{"compound": "CsK2AlF6", "space_group": "P21/c", "method": "DFT-r2SCAN", "Al–F nearest-neighbor distance [Å]": 1.81, "K–F nearest-neighbor distance [Å]": 2.60, "Cs–F nearest-neighbor distance [Å]": 2.80}
{"compound": "Zr₅Fe₄Pd intermetallic", "space_group": "P4/mmm", "method": "DFT-r2SCAN", "Zr–Fe nearest-neighbor distance [Å]": 2.74, "Zr–Pd nearest-neighbor distance [Å]": 2.90}
{"compound": "La₄Pt₃Ag intermetallic", "space_group": "Pmm2", "method": "DFT-r2SCAN", "La–Pt nearest-neighbor distance [Å]": 2.93, "Pt–Ag nearest-neighbor distance [Å]": 2.98}
{"compound": "Zr₃Co₇Ni₂ intermetallic", "space_group": "R-3m", "method": "DFT-r2SCAN", "distance between nearest cobalt atoms [Å]": 2.37, "Co–Ni nearest-neighbor distance [Å]": 2.43, "Zr–Co nearest-neighbor distance [Å]": 2.73, "Zr–Ni nearest-neighbor distance [Å]": 2.73}
{"compound": "KRhU2S4", "space_group": "Cmcm", "method": "DFT-r2SCAN", "Rh–S nearest-neighbor distance [Å]": 2.34, "U–S nearest-neighbor distance [Å]": 2.70, "K–S nearest-neighbor distance [Å]": 3.10}
{"compound": "Ni5PdSe8", "space_group": "F-43m", "method": "DFT-r2SCAN", "Ni–Se nearest-neighbor distance [Å]": 2.33, "Pd–Se nearest-neighbor distance [Å]": 2.41}
{"compound": "Ca9B2C4Cl8", "space_group": "Cmcm", "method": "DFT-r2SCAN", "B–C nearest-neighbor distance [Å]": 1.45, "Ca–B nearest-neighbor distance [Å]": 2.46, "Ca–C nearest-neighbor distance [Å]": 2.47, "Ca–Cl nearest-neighbor distance [Å]": 2.72}
{"compound": "Sr₃Si₈P₁₄", "space_group": "P2₁/c", "method": "DFT-r2SCAN", "distance between nearest phosphorus atoms [Å]": 2.17, "Si–P nearest-neighbor distance [Å]": 2.23, "Sr–P nearest-neighbor distance [Å]": 3.02}
{"compound": "lithium manganese chloride (LiMnCl₄)", "space_group": "P-1", "method": "r²SCAN+U+rVV10", "Mn–Cl nearest-neighbor distance [Å]": 2.29, "Li–Cl nearest-neighbor distance [Å]": 2.48}
{"compound": "ruthenium aluminum silicide (Ru₆AlSi₅)", "space_group": "Immm", "method": "DFT-r2SCAN", "Ru–Si nearest-neighbor distance [Å]": 2.50, "Ru–Al nearest-neighbor distance [Å]": 2.55}
{"compound": "Zn₂(TeO₃)Cl₂", "space_group": "Pccn", "method": "r²SCAN+rVV10", "Te–O nearest-neighbor distance [Å]": 1.88, "Zn–O nearest-neighbor distance [Å]": 1.93, "Zn–Cl nearest-neighbor distance [Å]": 2.22}
{"compound": "cesium cerium neptunium selenide (Cs₄CeNp₃Se₈)", "space_group": "R-3m", "method": "r²SCAN+rVV10", "Np–Se nearest-neighbor distance [Å]": 2.97, "Ce–Se nearest-neighbor distance [Å]": 2.99, "Cs–Se nearest-neighbor distance [Å]": 3.59}
{"compound": "RbNa2Bi", "space_group": "Pmmn", "method": "r²SCAN+rVV10", "Na–Bi nearest-neighbor distance [Å]": 3.21, "Rb–Na nearest-neighbor distance [Å]": 3.84}
{"compound": "Cu₂HgI₃Br", "space_group": "Cm", "method": "r²SCAN+rVV10", "Cu–Br nearest-neighbor distance [Å]": 2.46, "Cu–I nearest-neighbor distance [Å]": 2.59, "Hg–Br nearest-neighbor distance [Å]": 2.74}
{"compound": "Sr6Ni2Ag", "space_group": "Immm", "method": "DFT-r2SCAN", "distance between nearest nickel atoms [Å]": 2.27, "Sr–Ni nearest-neighbor distance [Å]": 3.03, "Sr–Ag nearest-neighbor distance [Å]": 3.17}
{"compound": "strontium palladium phosphide (Sr₃Pd₄P₄)", "space_group": "Pmmm", "method": "DFT-r2SCAN", "distance between nearest phosphorus atoms [Å]": 2.29, "Pd–P nearest-neighbor distance [Å]": 2.40, "Sr–Pd nearest-neighbor distance [Å]": 3.16, "Sr–P nearest-neighbor distance [Å]": 3.19}
{"compound": "Zr2Cu", "space_group": "I4/mcm", "method": "DFT-r2SCAN", "distance between nearest copper atoms [Å]": 2.51, "Zr–Cu nearest-neighbor distance [Å]": 2.83}
{"compound": "europium nickel germanide (EuNi₂Ge₂)", "space_group": "I4/mmm", "method": "DFT-r2SCAN", "Ni–Ge nearest-neighbor distance [Å]": 2.35, "Eu–Ge nearest-neighbor distance [Å]": 3.20}
{"compound": "ordered Hf₀.₇₅Zr₀.₂₅V₂", "space_group": "P3m1", "method": "DFT-r2SCAN", "distance between nearest vanadium atoms [Å]": 2.57, "Hf–V nearest-neighbor distance [Å]": 3.04, "Zr–V nearest-neighbor distance [Å]": 3.04}
{"compound": "calcium tin germanide (Ca₆SnGe₂)", "space_group": "Immm", "method": "DFT-r2SCAN", "distance between nearest germanium atoms [Å]": 2.58, "Ca–Ge nearest-neighbor distance [Å]": 2.97, "Ca–Sn nearest-neighbor distance [Å]": 3.28}
{"compound": "C₁₅H₁₃ClO₅", "space_group": "P-1", "method": "r²SCAN+rVV10", "C–H nearest-neighbor distance [Å]": 1.08, "C–O nearest-neighbor distance [Å]": 1.21, "distance between nearest carbon atoms [Å]": 1.37, "C–Cl nearest-neighbor distance [Å]": 1.71}
{"compound": "FrCrV2O7", "space_group": "P2/c", "method": "r²SCAN+U", "V–O nearest-neighbor distance [Å]": 1.61, "Cr–O nearest-neighbor distance [Å]": 1.95, "Fr–O nearest-neighbor distance [Å]": 3.09}
{"compound": "ordered Ba₀.₂Sr₀.₈S", "space_group": "Immm", "method": "r²SCAN+rVV10", "Sr–S nearest-neighbor distance [Å]": 2.99, "Ba–S nearest-neighbor distance [Å]": 3.05}
{"compound": "strontium copper zinc oxide (Sr₉Cu₂Zn₄O₁₄)", "space_group": "C2/m", "method": "DFT-r2SCAN", "Cu–O nearest-neighbor distance [Å]": 1.78, "Zn–O nearest-neighbor distance [Å]": 1.94, "Sr–O nearest-neighbor distance [Å]": 2.43}